{"formula": "Sn3Ge", "sg": "P-4m2", "xc": "PBEsol+SOC", "resistivity ρa at T = 300 K [μΩ cm]": 22, "resistivity ρc at T = 300 K [μΩ cm]": 25}
{"formula": "Sc2MnAuC", "sg": "P4/mmm", "case": "at 4 GPa", "xc": "MACE-MPA-0 (machine-learned potential)", "remark": "not the ground state", "wavenumber of the lowest-lying optical phonon at the Brillouin zone centre (negative if imaginary) [cm-1]": 64.01}
{"formula": "Ca8NiN2", "sg": "C2/m", "xc": "DFT-r2SCAN", "remark": "metallic, and in good metals electrons carry most of the heat", "bulk modulus divided by modulus of rigidity": 2.12, "longitudinal sound velocity [km s⁻¹]": 4.92, "shear sound velocity [km s⁻¹]": 2.65, "average sound velocity [km s⁻¹]": 2.96, "Debye characteristic temperature [K]": 292, "minimum lattice thermal conductivity [W/m-K]": 0.63}
{"formula": "BaPtInSn2", "sg": "Imm2", "xc": "DFT-r2SCAN", "B0 [GPa]": 65}
{"formula": "In2TaNb2S6", "sg": "R32", "xc": "r2SCAN+rVV10", "electronic density of states at the Fermi level N(EF) [per eV per atom]": 0.26}
{"formula": "calcium selenogallate", "sg": "I422", "case": "Se(Ga), in the growth that favours it most", "xc": "r2SCAN+rVV10 with HSE06 band edges", "remark": "further charges may be stable", "ΔHf (EF = E_VBM + Eg/2) [eV]": 1.74}
{"formula": "tetrarooseveltite (bismuth(III) arsenate)", "xc": "DFT-r2SCAN", "hole effective mass in the ab plane [mₑ]": 1.2, "effective mass of holes in the c direction [mₑ]": 1.5}
{"formula": "K3AgMn2Br9", "sg": "P-3m1", "xc": "DFT-HSE06", "theoretical single-spin-channel band gap [eV]": 4.63}
{"formula": "Zr2MnIr", "sg": "P4/mmm", "xc": "DFT-r2SCAN", "electric field gradient (EFG) Vzz at zirconium nuclei [×10²¹ V/m²]": -4.13, "asymmetry parameter η of the Zr EFG tensor": 0.88, "magnitude of CQ(Zr) [MHz]": 17.6, "highest-frequency Zr NQR line [MHz]": 4.74, "asymmetry parameter η of the Mn EFG tensor": 0.00}
{"formula": "Au3Bi", "sg": "R-3m", "xc": "DFT-r2SCAN", "worst-axis ρ0λ [×10⁻¹⁶ Ω m²]": 23.0}
{"formula": "CaAg3In2", "sg": "P63/mmc", "xc": "DFT-r2SCAN", "imaginary part of the interband dielectric function at 0.5 eV": 82, "imaginary part of the interband dielectric function at 0.75 eV": 32, "imaginary part of the interband dielectric function at 1 eV": 22, "imaginary part of the interband dielectric function at 1.25 eV": 28, "imaginary part of the interband dielectric function at 1.5 eV": 25, "imaginary part of the interband dielectric function at 2 eV": 22}
{"formula": "Sn3GeSe4", "sg": "Pmc21", "case": "no spin", "xc": "r2SCAN+rVV10", "ΔEf [eV atom⁻¹]": -0.41}
{"formula": "Li3CrH2O2", "sg": "Cmmm", "xc": "DFT-r2SCAN", "DOS effective mass md* of the conduction band [mₑ]": 2.1, "NC (300 K) [per cm³]": 7.8e+19, "CB1–CB2 separation within the CBM spin channel [eV]": 0.74, "hole effective mass mh* [mₑ]": 3.9, "hole density-of-states effective mass [mₑ]": 9.4, "valence-band effective DOS at 300 K [per cm³]": 7.2e+20}
{"formula": "AgIn2AsS2", "sg": "I-4m2", "case": "at 1 GPa", "xc": "DFT-PBEsol", "wavenumber of the lowest-lying optical phonon at the Brillouin zone centre (negative if imaginary) [cm-1]": 34.83}
{"formula": "tetradymite-type Sb2Te2Se", "sg": "R-3m", "case": "holes", "xc": "HSE06+SOC", "Seebeck coefficient at 600 K and a carrier concentration of 1e+18 cm⁻³ [μV/K]": 84, "Seebeck coefficient at 600 K and a carrier concentration of 1e+19 cm⁻³ [μV/K]": 218, "Seebeck coefficient at 600 K and a carrier concentration of 1e+20 cm⁻³ [μV/K]": 178}
{"formula": "GdFeSi", "sg": "P4/nmm", "xc": "r2SCAN+DMFT at 600 K with a fixed double counting", "minimum of the magnetic-ion character at the VBM and at the CBM (DMFT, 0 if gapless or if the gap is set by a wide band) [%]": 0.00, "mean persistent Fe moment (DMFT) [μB]": 1.03}